DFT results

Crystal & Symmetry & Method & Remark & Result \\
\hline
TiIrAl2 & Cmmm & MS0 & - & unit-cell volume (8 atoms) 118.9 Å³ \\
rubidium sodium oxide (RbNaO$_{6}$) & C2/m & MACE-MPA-0 (machine-learned potential) & doubtful: it relaxed to a cell whose proportions differ from the given one's by over 8% & unit-cell volume 269.6 Å³; number of formula units Z 2 \\
Zr$_{2}$Nb$_{3}$Fe intermetallic & P6$_{3}$/mmc & PBE & - & unit-cell volume 226.2 Å³; number of atoms in the cell 12 \\
wurtzite ZnO & - & LDA & - & unit-cell volume 46.07 Å³; number of formula units Z 2; volume per atom 11.52 Å³ \\
Li2SrEuBi2 & P-3m1 & r2SCAN & - & unit-cell volume 173.3 Å³; number of formula units Z 1 \\
bismuth oxide (Bi$_{2}$O$_{3}$) & P$\bar{3}$m1 & r2SCAN & - & unit-cell volume 76.82 Å³; number of formula units Z 1 \\
K$_{15}$N$_{16}$O$_{16}$ClF$_{32}$ & P1 & r²SCANh & - & unit-cell volume 1270 Å³; number of formula units Z 1 \\
V$_{6}$AlSn intermetallic & Amm2 & LDA & - & unit-cell volume 221.6 Å³; number of atoms in the cell 16; volume per atom 13.85 Å³ \\
cadmium mercury selenide (Cd$_{3}$HgSe$_{4}$) & R3m & PET-OMAD-S (machine-learned potential) & - & unit-cell volume (hexagonal axes) 679.3 Å³; number of formula units Z 3; volume per atom 28.30 Å³ \\
CaSm2Gd5N8 & I4/mmm & r2SCAN & - & unit-cell volume 497.0 Å³; number of atoms in the cell 32; volume per atom 15.53 Å³ \\
hafnium titanium beryllium germanide (Hf$_{3}$Ti$_{3}$BeGe$_{2}$) & P$\bar{6}$2m & r2SCAN & - & unit-cell volume 154.9 Å³; number of atoms in the cell 9; volume per atom 17.21 Å³ \\
LaI3 & R-3 & r²SCAN+rVV10 & - & unit-cell volume (hexagonal axes) 1137 Å³; number of formula units Z 6 \\
lanthanum copper oxide (La$_{3}$Cu$_{2}$O$_{6}$) & I4/mmm & r2SCAN & - & unit-cell volume 310.0 Å³; number of atoms in the cell 22; volume per atom 14.09 Å³ \\
lithium lanthanum vanadium oxide (LiLaV$_{2}$O$_{7}$) & I$\bar{4}$m2 & r2SCAN & - & unit-cell volume 258.0 Å³; number of formula units Z 2 \\
ZrSi & Fm-3m & WC & - & unit-cell volume (8 atoms) 153.3 Å³; volume per atom 19.16 Å³ \\
BSiAsN$_{4}$ & R3 & PBEsol & - & unit-cell volume (hexagonal axes) 275.3 Å³; number of atoms in the cell 21 \\
ZrVSb & I4/mmm & r²SCAN+SOC & - & unit-cell volume (12 atoms) 234.0 Å³ \\
Na$_{3}$Mn$_{4}$AgBi$_{4}$ intermetallic & I4mm & r²SCAN+rVV10 & - & unit-cell volume 601.9 Å³; number of atoms in the cell 24; volume per atom 25.08 Å³ \\
Rb2CuNiCl6 & I4/mmm & r²SCAN+U & - & unit-cell volume 478.4 Å³; number of formula units Z 2 \\
dysprosium nickel silicide (Dy$_{2}$NiSi$_{2}$) & C2/m & r²SCAN+rVV10 & - & unit-cell volume (Z = 4) 370.6 Å³; volume per atom 18.53 Å³ \\
AgIn$_{2}$ intermetallic & I4$_{1}$/amd & r2SCAN & - & unit-cell volume (Z = 4) 270.0 Å³; volume per atom 22.50 Å³ \\
Y3Sc2AlN6 & Pmm2 & PBEsol & - & unit-cell volume 148.5 Å³; number of atoms in the cell 12; volume per atom 12.38 Å³ \\
yttrium gallium nitride (Y$_{3}$Ga$_{2}$N$_{5}$) & C2/m & PBEsol & - & unit-cell volume (Z = 2) 257.6 Å³ \\
NaH2SI & Pmma & PET-OMat-S (machine-learned potential) & - & unit-cell volume (10 atoms) 252.8 Å³ \\
Fe5Ir7 & Cmmm & PET-OMat-S (machine-learned potential) & not the ground state & unit-cell volume (24 atoms) 309.2 Å³ \\
LaAg3Sb2 & Pmma & r²SCAN+rVV10 & - & unit-cell volume 558.7 Å³; number of formula units Z 4 \\
strontium zirconium niobium oxide (Sr$_{2}$ZrNbO$_{6}$) & P4/mmm & r2SCAN & - & unit-cell volume 137.2 Å³; number of formula units Z 1 \\
CaMgLuWO$_{6}$ & Cm & MS-B86bl & doubtful: the cell isn't fully relaxed & unit-cell volume 250.8 Å³; number of atoms in the cell 20; volume per atom 12.54 Å³ \\
hafnium titanium vanadium telluride (Hf$_{2}$TiVTe$_{8}$) & C2/m & rev-vdW-DF2 & - & unit-cell volume (Z = 2) 664.1 Å³; volume per atom 27.67 Å³ \\
strontium titanium tin oxide (Sr$_{2}$TiSnO$_{6}$) & P4/mmm & PBE & - & unit-cell volume (10 atoms) 132.1 Å³ \\
manganese palladium sulfide (MnPd$_{5}$S) & P4/mmm & r2SCAN & - & unit-cell volume 106.3 Å³; number of formula units Z 1; volume per atom 15.18 Å³ \\
Ga$_{2}$Si$_{2}$O$_{7}$ & P2$_{1}$/c & r²SCANh & - & unit-cell volume 472.6 Å³; number of formula units Z 4; volume per atom 10.74 Å³ \\